[PBEsol] SiGa [F-43m]: cell volume V (Z = 4) = 173.8 Å³